Calculated properties

According to r²SCAN+U, tetragonal AlMg₃₀O₃₂Ti (P4/mmm) has an average Bader charge of Mg of 1.74 e, an average Bader charge of Al of 2.58 e, an average Bader charge of Ti of 0.93 e and an average Bader charge of O of -1.74 e.
According to r²SCAN+U+rVV10, orthorhombic ordered TiI₂.₅Br₀.₅ (Amm2) has an average Bader charge of Ti of 1.65 e, an average Bader charge of I of -0.53 e and an average Bader charge of Br of -0.62 e.
At the r2SCAN meta-GGA level, monoclinic Ag₂PdSr₄ (C2/m) shows an average Bader charge of Sr of 1.17 e, an average Bader charge of Pd of -2.08 e and an average Bader charge of Ag of -1.29 e.
At the r²SCAN+U level, monoclinic C₂CeO₆Tl (C2/c) shows an average Bader charge of Tl of 0.85 e, an average Bader charge of Ce of 2.30 e, an average Bader charge of C of 2.36 e and an average Bader charge of O of -1.31 e.
At the r2SCAN meta-GGA level, orthorhombic BaPdSi₃Sr (Fmmm) shows an average Bader charge of Ba of 1.22 e, an average Bader charge of Sr of 1.42 e, an average Bader charge of Pd of -1.04 e and an average Bader charge of Si of -0.53 e.
According to r2SCAN meta-GGA, cubic Lu₂O₇Pd₂ (Fd3̄m) has an average Bader charge of Lu of 2.25 e, an average Bader charge of Pd of 1.52 e and an average Bader charge of O of -1.08 e.
At the r2SCAN meta-GGA level, hexagonal CaGaZn (P6₃/mmc) shows an average Bader charge of Ca of 1.36 e, an average Bader charge of Zn of -0.54 e and an average Bader charge of Ga of -0.83 e.
At the r2SCAN meta-GGA level, cubic B₆Co₂₁Mn₂ (Fm3̄m) shows an average Bader charge of Mn of 0.72 e, an average Bader charge of Co of 0.08 e and an average Bader charge of B of -0.52 e.